First-principles data

Calculations on CsAgGeF6 (P312) with r2SCAN, static, by perturbation theory yield a maximum co-polarised NLO coefficient d in the static limit of 0.08 pm/V and a static Kurtz–Perry effective NLO coefficient d_KP of 0.0534 pm/V.